Simulation summary

At the r2SCAN meta-GGA level, La3AuAl3Sn2 in P-62m shows a mean Bader charge (La) of 1.36 e, a mean Bader charge (Au) of -2.26 e, a mean Bader charge (Al) of 0.37 e and a mean Bader charge (Sn) of -1.46 e. According to r2SCAN+rVV10, Rb8Ru3O8 in C2/m has a mean Bader charge (Rb) of 0.81 e, a mean Bader charge (Ru) of 0.80 e and a mean Bader charge (O) of -1.11 e. At the r2SCAN meta-GGA level, SrNi2Cu3 in P6/mmm shows a mean Bader charge (Sr) of 1.31 e, a mean Bader charge (Ni) of -0.30 e and a mean Bader charge (Cu) of -0.24 e. According to r2SCAN meta-GGA, Ba in Fddd has a mean Bader charge (Ba) of 0.00 e. At the r2SCAN meta-GGA level, LaNi5P2 in Immm shows a mean Bader charge (La) of 1.52 e, a mean Bader charge (Ni) of -0.04 e and a mean Bader charge (P) of -0.65 e. According to r2SCAN+rVV10, KLiAg2I4 in I222 has a mean Bader charge (K) of 0.84 e, a mean Bader charge (Li) of 0.89 e, a mean Bader charge (Ag) of 0.32 e and a mean Bader charge (I) of -0.59 e. According to r2SCAN meta-GGA, Na3Ca2TaO6 in C2/m has a mean Bader charge (Na) of 0.87 e, a mean Bader charge (Ca) of 1.54 e, a mean Bader charge (Ta) of 2.94 e and a mean Bader charge (O) of -1.44 e. At the r2SCAN meta-GGA level, Cs2RaNb2O7 in C2/m shows a mean Bader charge (Cs) of 0.85 e, a mean Bader charge (Ra) of 1.62 e, a mean Bader charge (Nb) of 2.79 e and a mean Bader charge (O) of -1.27 e. At the r2SCAN meta-GGA level, BaCa4Rh2 in Ima2 shows a mean Bader charge (Ba) of 0.83 e, a mean Bader charge (Ca) of 1.05 e and a mean Bader charge (Rh) of -2.41 e. At the r2SCAN meta-GGA level, LaAgIn3 in I4mm shows a mean Bader charge (La) of 1.48 e, a mean Bader charge (Ag) of -0.77 e and a mean Bader charge (In) of -0.24 e. At the r2SCAN meta-GGA level, Er2Fe3Si5 in P4/mnc shows a mean Bader charge (Er) of 1.54 e, a mean Bader charge (Fe) of -0.43 e and a mean Bader charge (Si) of -0.36 e. According to r2SCAN meta-GGA, PbLuCuSeS2 in Cmcm has a mean Bader charge (Pb) of 1.12 e, a mean Bader charge (Lu) of 1.95 e, a mean Bader charge (Cu) of 0.36 e, a mean Bader charge (Se) of -1.08 e and a mean Bader charge (S) of -1.18 e. At the r2SCAN meta-GGA level, SrCaCd2Pb2 in P3m1 shows a mean Bader charge (Sr) of 1.35 e, a mean Bader charge (Ca) of 1.38 e, a mean Bader charge (Cd) of -0.31 e and a mean Bader charge (Pb) of -1.05 e. At the r2SCAN meta-GGA level, Fe8Co2Ni in C2/m shows a mean Bader charge (Fe) of 0.10 e, a mean Bader charge (Co) of -0.19 e and a mean Bader charge (Ni) of -0.41 e. According to r2SCAN meta-GGA, LiBiPd2O4 in P4/nmm has a mean Bader charge (Li) of 0.89 e, a mean Bader charge (Bi) of 1.71 e, a mean Bader charge (Pd) of 0.84 e and a mean Bader charge (O) of -1.07 e. At the r2SCAN meta-GGA level, MgIn2HfO6 in R3 shows a mean Bader charge (Mg) of 1.76 e, a mean Bader charge (In) of 1.95 e, a mean Bader charge (Hf) of 2.69 e and a mean Bader charge (O) of -1.39 e. According to r2SCAN+rVV10, Na3GdBr3Cl3 in R3 has a mean Bader charge (Na) of 0.88 e, a mean Bader charge (Gd) of 2.07 e, a mean Bader charge (Br) of -0.77 e and a mean Bader charge (Cl) of -0.80 e. According to r2SCAN+rVV10, CuPd2Te6 in P-31m has a mean Bader charge (Cu) of 0.19 e, a mean Bader charge (Pd) of -0.17 e and a mean Bader charge (Te) of 0.02 e. At the r2SCAN+rVV10 level, Y10Bi3Sb3 in P-62m shows a mean Bader charge (Y) of 1.25 e, a mean Bader charge (Bi) of -2.02 e and a mean Bader charge (Sb) of -2.14 e. At the r2SCAN+U+rVV10 level, NiAu2F8 in C2 shows a mean Bader charge (Ni) of 1.55 e, a mean Bader charge (Au) of 1.59 e and a mean Bader charge (F) of -0.59 e. According to r2SCAN meta-GGA, Remeika phase Ca3Ir4Sn13 has a mean Bader charge (Ca) of 1.41 e, a mean Bader charge (Ir) of -1.43 e and a mean Bader charge (Sn) of 0.12 e. According to r2SCAN+rVV10, FrY5S8 in C2/m has a mean Bader charge (Fr) of 0.85 e, a mean Bader charge (Y) of 2.02 e and a mean Bader charge (S) of -1.37 e. At the r2SCAN meta-GGA level, Mg4HfIn7 in P-3m1 shows a mean Bader charge (Mg) of 1.39 e, a mean Bader charge (Hf) of 0.73 e and a mean Bader charge (In) of -0.90 e. At the r2SCAN meta-GGA level, ordered Ba0.25Sr0.75Zn2 in P3m1 shows a mean Bader charge (Ba) of 0.99 e, a mean Bader charge (Sr) of 1.24 e and a mean Bader charge (Zn) of -0.59 e. According to r2SCAN+rVV10, C36H36N2Si2 in P-1 has a mean Bader charge (N) of -1.30 e, a mean Bader charge (Si) of 2.97 e and a mean Bader charge (C) of -0.15 e. At the r2SCAN meta-GGA level, LaPd2Pt in P4/mmm shows a mean Bader charge (La) of 1.52 e, a mean Bader charge (Pd) of -0.36 e and a mean Bader charge (Pt) of -0.79 e. According to r2SCAN meta-GGA, hafnium diarsenide in I4/mcm has a mean Bader charge (Hf) of 1.78 e and a mean Bader charge (As) of -0.89 e. At the r2SCAN meta-GGA level, Sr3Sn2S7 in Pbam shows a mean Bader charge (Sr) of 1.56 e, a mean Bader charge (Sn) of 1.58 e and a mean Bader charge (S) of -1.12 e. At the r2SCAN meta-GGA level, Co2Ni5 in C2/c shows a mean Bader charge (Co) of 0.18 e and a mean Bader charge (Ni) of -0.07 e. According to r2SCAN meta-GGA, MgHfCuIn in P4mm has a mean Bader charge (Mg) of 1.52 e, a mean Bader charge (Hf) of 1.05 e, a mean Bader charge (Cu) of -1.56 e and a mean Bader charge (In) of -1.01 e. At the r2SCAN+rVV10 level, Ba5Zn3 in P4/mmm shows a mean Bader charge (Ba) of 0.81 e and a mean Bader charge (Zn) of -1.35 e. At the r2SCAN meta-GGA level, Y3Mg3Ni2 in C2/m shows a mean Bader charge (Y) of 1.27 e, a mean Bader charge (Mg) of 0.13 e and a mean Bader charge (Ni) of -2.09 e.